PbZrO4 [P21, No. 4], neutral O vacancy defect, O-rich | DFT (r2SCAN) | formation energy: 2.0 eV